DFT results

* Br6HfInTl (P-31c): r²SCAN+rVV10 electric field gradient (EFG) Vzz at hafnium nuclei 0.73 ×10²¹ V/m², EFG asymmetry parameter η at the Hf site 0.00, Hf quadrupolar coupling magnitude 59.7 MHz, frequency of the uppermost Hf NQR line 12.8 MHz, electric field gradient (EFG) Vzz at bromine nuclei 13.9 ×10²¹ V/m², EFG asymmetry parameter η at the Br site 0.79
* FeGe2IrMg2 (Ibam): r²SCAN electric field gradient (EFG) Vzz at magnesium nuclei -1.71 ×10²¹ V/m², EFG asymmetry parameter η at the Mg site 0.03, Mg quadrupolar coupling magnitude 8.24 MHz, frequency of the uppermost Mg NQR line 2.47 MHz, electric field gradient (EFG) Vzz at iron nuclei -3.90 ×10²¹ V/m², EFG asymmetry parameter η at the Fe site 0.37
* CsIO6Pt (P312): r²SCAN electric field gradient (EFG) Vzz at cesium nuclei -16.8 ×10²¹ V/m², EFG asymmetry parameter η at the Cs site 0.00, Cs quadrupolar coupling magnitude 1.40 MHz, frequency of the uppermost Cs NQR line 0.299 MHz, electric field gradient (EFG) Vzz at iodine nuclei 8.16 ×10²¹ V/m², EFG asymmetry parameter η at the I site 0.00
* AlAu (Pnma): r²SCAN electric field gradient (EFG) Vzz at aluminum nuclei -1.16 ×10²¹ V/m², EFG asymmetry parameter η at the Al site 0.51, Al quadrupolar coupling magnitude 4.11 MHz, frequency of the uppermost Al NQR line 1.18 MHz
* O2RbY (R-3m): r²SCAN electric field gradient (EFG) Vzz at rubidium nuclei -12.7 ×10²¹ V/m², EFG asymmetry parameter η at the Rb site 0.00, Rb quadrupolar coupling magnitude 41.1 MHz, frequency of the uppermost Rb NQR line 20.5 MHz, electric field gradient (EFG) Vzz at yttrium nuclei 8.98 ×10²¹ V/m², EFG asymmetry parameter η at the Y site 0.00
* H7Mg3Tc (P6_3/mmc): r²SCAN electric field gradient (EFG) Vzz at technetium nuclei 3.27 ×10²¹ V/m², EFG asymmetry parameter η at the Tc site 0.00, Tc quadrupolar coupling magnitude 10.2 MHz, frequency of the uppermost Tc NQR line 1.70 MHz
* PaRb5Se5 (C2/m): r²SCAN+rVV10 electric field gradient (EFG) Vzz at protactinium nuclei 41.1 ×10²¹ V/m², EFG asymmetry parameter η at the Pa site 0.17
* caesium hexachloroosmate (Cs2OsCl6) (Fm-3m): r²SCAN+rVV10 electric field gradient (EFG) Vzz at cesium nuclei -1.24 ×10²¹ V/m², EFG asymmetry parameter η at the Cs site 0.00, Cs quadrupolar coupling magnitude 0.103 MHz, frequency of the uppermost Cs NQR line 0.022 MHz, electric field gradient (EFG) Vzz at chlorine nuclei 17.5 ×10²¹ V/m², EFG asymmetry parameter η at the Cl site 0.20
* CrNaSe4Sn (Pm): r²SCAN+rVV10 electric field gradient (EFG) Vzz at sodium nuclei -0.44 ×10²¹ V/m², EFG asymmetry parameter η at the Na site 0.69, Na quadrupolar coupling magnitude 1.11 MHz, frequency of the uppermost Na NQR line 0.598 MHz, electric field gradient (EFG) Vzz at chromium nuclei -0.69 ×10²¹ V/m², EFG asymmetry parameter η at the Cr site 0.55
* Ba3MgMo2O9 (C2): r²SCAN+U electric field gradient (EFG) Vzz at magnesium nuclei 0.159 ×10²¹ V/m², EFG asymmetry parameter η at the Mg site 0.28, Mg quadrupolar coupling magnitude 0.764 MHz, frequency of the uppermost Mg NQR line 0.226 MHz, electric field gradient (EFG) Vzz at molybdenum nuclei -4.48 ×10²¹ V/m², EFG asymmetry parameter η at the Mo site 0.28
* Ho3Li3S8Zr (R-3m): r²SCAN electric field gradient (EFG) Vzz at lithium nuclei 0.018 ×10²¹ V/m², EFG asymmetry parameter η at the Li site 0.05, Li quadrupolar coupling magnitude 0.018 MHz, frequency of the uppermost Li NQR line 0.009 MHz
* Al4Ba2GaSi3 (P-4m2): r²SCAN electric field gradient (EFG) Vzz at barium nuclei -0.96 ×10²¹ V/m², EFG asymmetry parameter η at the Ba site 0.80, Ba quadrupolar coupling magnitude 5.47 MHz, frequency of the uppermost Ba NQR line 3.01 MHz, electric field gradient (EFG) Vzz at gallium nuclei -7.20 ×10²¹ V/m², EFG asymmetry parameter η at the Ga site 0.00
* ClCs2ORb (Cmcm): r²SCAN+rVV10 electric field gradient (EFG) Vzz at cesium nuclei 14.5 ×10²¹ V/m², EFG asymmetry parameter η at the Cs site 0.21, Cs quadrupolar coupling magnitude 1.21 MHz, frequency of the uppermost Cs NQR line 0.257 MHz, electric field gradient (EFG) Vzz at rubidium nuclei -13.0 ×10²¹ V/m², EFG asymmetry parameter η at the Rb site 0.64
* B7FFe3O13 (R3c): r²SCAN+U electric field gradient (EFG) Vzz at iron nuclei 20.5 ×10²¹ V/m², EFG asymmetry parameter η at the Fe site 0.25, electric field gradient (EFG) Vzz at fluorine nuclei -6.12 ×10²¹ V/m², EFG asymmetry parameter η at the F site 0.02
* B2O6ScSr (R-3): r²SCAN electric field gradient (EFG) Vzz at strontium nuclei -1.18 ×10²¹ V/m², EFG asymmetry parameter η at the Sr site 0.00, Sr quadrupolar coupling magnitude 8.67 MHz, frequency of the uppermost Sr NQR line 1.45 MHz, electric field gradient (EFG) Vzz at scandium nuclei -0.87 ×10²¹ V/m², EFG asymmetry parameter η at the Sc site 0.00
* F6HgNiZn (P-31c): r²SCAN+U electric field gradient (EFG) Vzz at fluorine nuclei -8.40 ×10²¹ V/m², EFG asymmetry parameter η at the F site 0.56